Simulation summary

## Zr2CN (R-3m)
r²SCAN results
plasma energy ħω_p: 6.5 eV
⟨v_F²⟩^(1/2): 0.91 ×10⁶ m/s
electron–phonon coupling-weighted log-average phonon energy ħω_log: 38 meV
α²F(ω)/ω-weighted RMS phonon energy: 47 meV
EPC constant λ × second moment of the phonon energy ⟨ω²⟩: 1100 meV²
phonon energy at 50% of the integrated e-ph coupling strength λ: 34 meV

## ZnTeO4 (P2/c)
HSE06 results
remark: doubtful: two programs disagree under PBEsol
theoretical Eg: 2.92 eV

## Li5AgHg3Sb4 (P-4m2)
r2SCAN+rVV10 results
formation energy per atom: -0.37 eV/atom

## Na8Ta9N18 (P-31m)
r²SCAN results
G: 85 GPa
Young's modulus: 211 GPa

## LiCrSe2 (R-3m)
PBEsol results
GH: 33.14 GPa
Young's modulus E in the Hill approximation: 82.95 GPa
C11: 122.7 GPa
C12: 34.87 GPa
C13: 31.23 GPa
C33: 75.00 GPa

## C12H5CrF10O2P (P-1)
r2SCAN+rVV10 results
principal component of the electric field gradient at the chromium site: 4.42 ×10²¹ V/m²
EFG asymmetry (Cr): 0.37
magnitude of the Cr quadrupole coupling constant: 16.0 MHz
position of the highest-frequency peak in the chromium NQR spectrum: 8.20 MHz
principal component of the electric field gradient at the phosphorus site: -10.2 ×10²¹ V/m²
EFG asymmetry (P): 0.22

## La6Sn2Ge (Amm2)
r²SCAN results
minimum lanthanum–germanium bond distance d_min: 3.10 Å
shortest La–La bond length: 3.12 Å
minimum lanthanum–tin bond distance d_min: 3.28 Å

## Tl2BaFe3F12 (C2/m)
r2SCAN+U results
total spin magnetization with SOC: 4.00 μB per formula unit

## MgMn4Pd15 (P4/mmm)
r²SCAN results
maximum spin moment within an atomic sphere: 4.19 μ_B

## Fe4Co3NiB4 (Amm2), neutral B vacancy (VB), 36-atom cell, from the pure elements
HSE06 results
remark: doubtful: it includes the strain energy of another functional's geometry
formation energy E_f: 0.67 eV

## Zr2Co2Ni (Immm)
r²SCAN results
formation energy per atom: -0.21 eV/atom

## Sb2S3 (C2/m), Cl dopant on a S site (ClS), site 4i at 0.43 0 0.15
r2SCAN+rVV10 with HSE06 band edges results
no-phonon line energy for hole trapping by the defect in charge state -1: 1.28 eV
relaxation energy for hole capture in charge state -1: 0.71 eV
average vibrational quantum for hole capture by a center of charge -1: 15 meV
lower bound on the Huang–Rhys factor S for hole capture in charge state -1: 45.9
classical activation energy for non-radiative capture of a hole by the defect with charge -1: 0.12 eV
PL peak position for radiative hole capture by the -1 charge state: 0.57 eV